Simulation summary

| Compound | Symmetry | Theory | Result |
|---|---|---|---|
| MnNi$_{3}$Sn$_{2}$ | P$\bar{3}$m1 | r2SCAN meta-GGA | cell volume V (6 atoms) 85.92 Å³ |
| TaW$_{2}$Mo | Fm$\bar{3}$m | r2SCAN meta-GGA | volume of the unit cell 260.0 Å³; number of atoms in the cell 16 |
| VGeAs | I4mm | HSE06 hybrid DFT | conventional cell volume 85.96 Å³; number of formula units Z 2 |
| SmMnCoSiC | C2/m | DFT (PBEsol) | unit-cell volume (Z = 4) 266.8 Å³ |
| CdAs$_{2}$ | I4$_{1}$22 | DFT (PBEsol) | volume of the unit cell 294.8 Å³; number of formula units Z 4 |
| rock-salt CsF | - | DFT (PBEsol) | unit-cell volume 211.4 Å³; number of atoms in the cell 8; volume per atom 26.42 Å³ |
| Hg3NI3 | Pm | DFT (PBEsol) | unit cell volume (7 atoms) 211.6 Å³ |
| MgZn$_{2}$S$_{2}$Se | I$\bar{4}$m2 | DFT (PBEsol) | conventional cell volume (12 atoms) 256.5 Å³ |